DFT results

chalcostibite copper antimony disulfide, cobalt-for-copper substitution; r2SCAN+rVV10 with HSE06 band edges; no. of unpaired e⁻ (charge +1): 3; no. of unpaired e⁻ (charge 0): 2; no. of unpaired e⁻ (charge -1): 1; no. of unpaired e⁻ (charge -2): 0.00
defect chalcopyrite zinc gallium selenide (I-4), selenium-on-zinc antisite; r2SCAN with HSE06 band edges; no. of unpaired e⁻ (charge +2): 0.00; no. of unpaired e⁻ (charge +1): 1; no. of unpaired e⁻ (charge 0): 0.00; no. of unpaired e⁻ (charge -1): 1; no. of unpaired e⁻ (charge -2): 0.00
Lu4Zr3O12 (P1), Cl on O's site, site 1a at 0.47 0.63 0.18; r2SCAN with HSE06 band edges; no. of unpaired e⁻ (charge +1): 0.00; no. of unpaired e⁻ (charge 0): 1; no. of unpaired e⁻ (charge -1): 0.00
orthorhombic TiY2O5 (Pnma), magnesium-for-yttrium substitution, Wyckoff site 4c, atomic coordinates 0.12, 0.25, 0.22; r2SCAN with HSE06 band edges; no. of unpaired e⁻ (charge +2): 1; no. of unpaired e⁻ (charge +1): 0.00; no. of unpaired e⁻ (charge 0): 1; no. of unpaired e⁻ (charge -1): 0.00
calcium metagermanate perovskite (Pnma), calcium monovacancy; r2SCAN with HSE06 band edges; no. of unpaired e⁻ (charge +2): 0.00; no. of unpaired e⁻ (charge -1): 1; no. of unpaired e⁻ (charge -2): 0.00
sodium arsenide (Na3As) (P63/mmc), nitrogen-for-arsenic substitution; r2SCAN with HSE06 band edges (remark: further charges may be stable); no. of unpaired e⁻ (charge +1): 1; no. of unpaired e⁻ (charge 0): 0.00
NbLi4KO5 (P-1), nitrogen-for-oxygen substitution, 2i position, fractional coordinates 0.42, 0.71, 0.87; r2SCAN with HSE06 band edges (remark: further charges may be stable); no. of unpaired e⁻ (charge +3): 0.00; no. of unpaired e⁻ (charge +2): 1; no. of unpaired e⁻ (charge 0): 1; no. of unpaired e⁻ (charge -1): 0.00
ordered Mg0.25Zn0.75O (Cm), magnesium monovacancy; r2SCAN with HSE06 band edges (remark: further charges may be stable); no. of unpaired e⁻ (charge +2): 2; no. of unpaired e⁻ (charge -1): 1; no. of unpaired e⁻ (charge -2): 0.00
α-alumina, sulfur-for-oxygen substitution; r2SCAN with HSE06 band edges (remark: further charges may be stable); no. of unpaired e⁻ (charge +4): 0.00; no. of unpaired e⁻ (charge +2): 0.00; no. of unpaired e⁻ (charge +1): 1; no. of unpaired e⁻ (charge 0): 0.00
ordered Sr0.2Ca0.8O (C2/m), nitrogen-for-oxygen substitution, Wyckoff site 2c, atomic coordinates 0, 0, 0.5; r2SCAN with HSE06 band edges; no. of unpaired e⁻ (charge +2): 1; no. of unpaired e⁻ (charge +1): 2; no. of unpaired e⁻ (charge 0): 1; no. of unpaired e⁻ (charge -1): 0.00
Al2BaTe4 (P4/nbm), nickel-for-aluminum substitution, Wyckoff site 2c, atomic coordinates 0.75, 0.25, 0; r2SCAN+rVV10 with HSE06 band edges; no. of unpaired e⁻ (charge 0): 3; no. of unpaired e⁻ (charge -1): 2
Pt3Mg2O8 (C2/m), aluminum-for-magnesium substitution; r2SCAN with HSE06 band edges; no. of unpaired e⁻ (charge +1): 0.00; no. of unpaired e⁻ (charge 0): 1; no. of unpaired e⁻ (charge -1): 0.00
ZnCd2Te2Se (Cmc21), indium-for-cadmium substitution; r2SCAN+rVV10 with HSE06 band edges (remark: further charges may be stable); no. of unpaired e⁻ (charge +1): 0.00; no. of unpaired e⁻ (charge 0): 1
thallium bismuth telluride (TlBiTe2) (R-3m), bismuth interstitial; r2SCAN+rVV10 with HSE06 band edges (remark: further charges may be stable); no. of unpaired e⁻ (charge +3): 0.00; no. of unpaired e⁻ (charge +2): 1; no. of unpaired e⁻ (charge +1): 0.00; no. of unpaired e⁻ (charge -1): 0.00
InMg2CuS4 (I-42m), europium-for-indium substitution; r2SCAN with HSE06 band edges; no. of unpaired e⁻ (charge 0): 6; no. of unpaired e⁻ (charge -1): 7
ZnSr2S3 (Pnma), lithium-for-strontium substitution, Wyckoff site 4c, atomic coordinates 0.24, 0.25, 0.96; r2SCAN with HSE06 band edges (remark: further charges may be stable); no. of unpaired e⁻ (charge +1): 0.00; no. of unpaired e⁻ (charge 0): 1; no. of unpaired e⁻ (charge -1): 0.00
cubic pyrochlore yttrium pyrogermanate, magnesium-for-yttrium substitution; r2SCAN with HSE06 band edges (remark: further charges may be stable); no. of unpaired e⁻ (charge 0): 1; no. of unpaired e⁻ (charge -1): 0.00
rubidium triiodide (RbI3) (Pnma), iodine monovacancy, Wyckoff site 4c, atomic coordinates 0.34, 0.25, 0.35; r2SCAN+rVV10 with HSE06 band edges (remark: From another starting structure this defect rearranged the whole cell, so a lower form exists, its energies are upper limits, and its levels may be wrong); no. of unpaired e⁻ (charge +1): 0.00; no. of unpaired e⁻ (charge 0): 1; no. of unpaired e⁻ (charge -1): 0.00
YF3 (P-3c1), Ca on Y's site; r2SCAN with HSE06 band edges (remark: further charges may be stable); no. of unpaired e⁻ (charge 0): 1; no. of unpaired e⁻ (charge -1): 0.00
MgTeO4 (P2/c), Sb on Te's site; r2SCAN with HSE06 band edges (remark: further charges may be stable); no. of unpaired e⁻ (charge 0): 1; no. of unpaired e⁻ (charge -1): 0.00
h-yttrium indium oxide, manganese-for-indium substitution; r2SCAN with HSE06 band edges (remark: further charges may be stable); no. of unpaired e⁻ (charge +2): 2; no. of unpaired e⁻ (charge +1): 3; no. of unpaired e⁻ (charge 0): 4; no. of unpaired e⁻ (charge -1): 5
SrBe2N2 (I4/mcm), interstitial N; r2SCAN with HSE06 band edges; no. of unpaired e⁻ (charge +1): 2; no. of unpaired e⁻ (charge 0): 1; no. of unpaired e⁻ (charge -1): 0.00
Bi4Mg5Ba (P-3m1), chromium-for-magnesium substitution, crystallographic site 2d, x/a = 1/3, y/b = 2/3, z/c = 0.2; r2SCAN+rVV10 with HSE06 band edges; no. of unpaired e⁻ (charge +1): 3; no. of unpaired e⁻ (charge 0): 4; no. of unpaired e⁻ (charge -1): 5
GaScSr2O5 (Ima2), fluorine-for-oxygen substitution, Wyckoff site 8c, atomic coordinates 0.01, 0.75, 0.25; r2SCAN with HSE06 band edges; no. of unpaired e⁻ (charge +1): 0.00; no. of unpaired e⁻ (charge 0): 1; no. of unpaired e⁻ (charge -1): 0.00
La2SiO4Se (Pbcm), magnesium-for-lanthanum substitution, crystallographic site 4d, (x, y, z) = (0.38, 0.54, 0.25); r2SCAN with HSE06 band edges (remark: further charges may be stable); no. of unpaired e⁻ (charge +1): 0.00; no. of unpaired e⁻ (charge 0): 1; no. of unpaired e⁻ (charge -1): 0.00
Hf3ZrO8 (P-1), interstitial Hf; r2SCAN with HSE06 band edges; no. of unpaired e⁻ (charge -2): 0.00
Mg3Rb4H10 (Cmce), aluminum-for-magnesium substitution, 4a position with (x, y, z) = (0, 0, 0); r2SCAN with HSE06 band edges (remark: further charges may be stable); no. of unpaired e⁻ (charge +1): 0.00; no. of unpaired e⁻ (charge 0): 1
perovskite GaYO3 (Pnma), magnesium-for-gallium substitution; r2SCAN with HSE06 band edges; no. of unpaired e⁻ (charge +1): 0.00; no. of unpaired e⁻ (charge 0): 1; no. of unpaired e⁻ (charge -1): 0.00
clinopyroxene magnesium metagermanate, magnesium monovacancy, reduced coordinates (0, 0.73, 0.25), position 4e; r2SCAN with HSE06 band edges (remark: further charges may be stable); no. of unpaired e⁻ (charge 0): 2; no. of unpaired e⁻ (charge -1): 1; no. of unpaired e⁻ (charge -2): 0.00
Al3Sr3Ge2SbO14 (P321), lithium-for-strontium substitution; r2SCAN with HSE06 band edges (remark: further charges may be stable); no. of unpaired e⁻ (charge 0): 1; no. of unpaired e⁻ (charge -1): 0.00
CaGaO4B (Ccc2), oxygen interstitial; r2SCAN with HSE06 band edges; no. of unpaired e⁻ (charge +1): 1; no. of unpaired e⁻ (charge 0): 0.00; no. of unpaired e⁻ (charge -1): 1; no. of unpaired e⁻ (charge -2): 0.00
half-Heusler PtScSb (F-43m), nitrogen-for-antimony substitution; r2SCAN with HSE06 band edges (remark: further charges may be stable); no. of unpaired e⁻ (charge -1): 1; no. of unpaired e⁻ (charge -2): 0.00; no. of unpaired e⁻ (charge -3): 1; no. of unpaired e⁻ (charge -4): 0.00